| crystal | symmetry | theory | remark | result |
|---|---|---|---|---|
| Hf7Pd35Te12 | #139 | DFT (r2SCAN) | - | magnetic moment 0.00 μB/formula unit |
| Sr2ZrRuO6 | #87 | DFT-PBE | another spin order may be lower | M_tot per f.u. 1.98 μ_B |
| Cs2CoCl6 | Fm-3m | DFT (r2SCAN) | - | magnetic moment 1.00 μB/formula unit |
| rhombohedral GeTe | - | vdW-DF3-opt2 | - | total magnetic moment 0.00 μB per formula unit |
| NH4Al6(C3H6ON5)F20·H2O | P1 | r2SCAN+rVV10 | - | net magnetic moment 0.00 μB/formula unit |
| WVS2Se2 | #187 | MS-PBEl | - | net moment 0.99 μB/formula unit |
| cubic CaSnO3 | - | DFT (r2SCAN) | - | net magnetic moment 0.00 μB/formula unit |
| Rb2TlInF6 | #225 | hybrid DFT (HSE06) | - | M_tot per f.u. 0.00 μ_B |
| NaNi3O6 | #63 | r2SCAN+U | the magnetic order is undecided | magnetic moment 0.00 μB per formula unit |
| CaSn2P2 | #166 | DFT (r2SCAN) | - | net magnetic moment 0.00 μB per formula unit |
| MoSbO4 | #33 | r2SCAN+U | the magnetic order is undecided | magnetic moment per formula unit 1.00 μB |
| GdRhPdSi2 | #129 | PBE+U | another spin order may be lower | magnetic moment per formula unit 7.16 μB |